First-principles data

| Compound | Symmetry | System | Method | Result |
|---|---|---|---|---|
| GaAl<sub>4</sub>As<sub>4</sub>P | I-4m2 | - | r2SCAN | density 3.778 g/cm^3; mean nearest-neighbour distance 2.433 Å; a-axis length 3.985 Å; c 28.14 Å; mean distance d<sub>avg</sub> of the 4 nearest atoms from the P site 2.396 Å |
| MgAg<sub>2</sub>SnSe<sub>4</sub> | I-42m | under biaxial strain of +0.5% in the (100) plane | r2SCAN | lowest optical phonon frequency at Γ (imaginary shown as negative) 35.30 1/cm |
| HfAuCu<sub>4</sub> | F-43m | at 8 gigapascals | HSE06 | atomic volume 13.3 Å³ per atom |
| low-temperature Co<sub>3</sub>Sn<sub>2</sub> | - | - | r2SCAN | atomic volume 15.3 Å³ per atom |